When TiCoNiRh (Pmmm) is calculated with r²SCAN, the interband contribution to ε_2 at 3 eV is 25 and the interband contribution to ε_2 at 5 eV is 8.1.
We ran r²SCAN on intermetallic Cu7Ag (P4/mmm) and found that its interband contribution to ε_2 at 3 eV is 6.4 and its interband contribution to ε_2 at 5 eV is 6.3.
We ran r²SCAN on intermetallic ErNi2Al3 (P6/mmm) and found that its interband contribution to ε_2 at 0.5 eV is 84, its interband contribution to ε_2 at 0.75 eV is 60, its interband contribution to ε_2 at 1 eV is 36, its interband contribution to ε_2 at 1.25 eV is 22, its interband contribution to ε_2 at 1.5 eV is 14 and its interband contribution to ε_2 at 2 eV is 13.
When Y3Sb2As (P-3m1) is calculated with r2SCAN+rVV10, the interband contribution to ε_2 at 0.5 eV is 3.8, the interband contribution to ε_2 at 0.75 eV is 1.7, the interband contribution to ε_2 at 1 eV is 8.5, the interband contribution to ε_2 at 1.25 eV is 14, the interband contribution to ε_2 at 1.5 eV is 12 and the interband contribution to ε_2 at 2 eV is 12.
When NbVCTe2 (P3m1) is calculated with r2SCAN+rVV10, the interband contribution to ε_2 at 3 eV is 17 and the interband contribution to ε_2 at 5 eV is 8.5.
We ran r²SCAN on barium copper selenide (BaCu4Se4) (I4/m) and found that its interband contribution to ε_2 at 3 eV is 5.0 and its interband contribution to ε_2 at 5 eV is 7.6.
When intermetallic NbMnPd2 (P4/mmm) is calculated with r²SCAN, the interband contribution to ε_2 at 3 eV is 17 and the interband contribution to ε_2 at 5 eV is 8.2.
We ran r²SCAN on TaMnCo (Imma) and found that its interband contribution to ε_2 at 0.5 eV is 66, its interband contribution to ε_2 at 0.75 eV is 48, its interband contribution to ε_2 at 1 eV is 43, its interband contribution to ε_2 at 1.25 eV is 38, its interband contribution to ε_2 at 1.5 eV is 35 and its interband contribution to ε_2 at 2 eV is 32.
We ran r²SCAN on intermetallic Sc4Ir2Pd (R-3m) and found that its interband contribution to ε_2 at 0.5 eV is 28, its interband contribution to ε_2 at 0.75 eV is 22, its interband contribution to ε_2 at 1 eV is 26, its interband contribution to ε_2 at 1.25 eV is 20, its interband contribution to ε_2 at 1.5 eV is 24 and its interband contribution to ε_2 at 2 eV is 19.
When BaLa2Mg9 (R-3m) is calculated with r²SCAN, the interband contribution to ε_2 at 3 eV is 8.6 and the interband contribution to ε_2 at 5 eV is 2.7.
We ran r²SCAN on intermetallic HfZrNi (Cm) and found that its interband contribution to ε_2 at 0.5 eV is 66, its interband contribution to ε_2 at 0.75 eV is 50, its interband contribution to ε_2 at 1 eV is 42, its interband contribution to ε_2 at 1.25 eV is 34, its interband contribution to ε_2 at 1.5 eV is 33 and its interband contribution to ε_2 at 2 eV is 24.
When Ag5Au (P-62m) is calculated with r²SCAN, the interband contribution to ε_2 at 0.5 eV is 64, the interband contribution to ε_2 at 0.75 eV is 15, the interband contribution to ε_2 at 1 eV is 5.9, the interband contribution to ε_2 at 1.25 eV is 3.3, the interband contribution to ε_2 at 1.5 eV is 2.8 and the interband contribution to ε_2 at 2 eV is 2.3.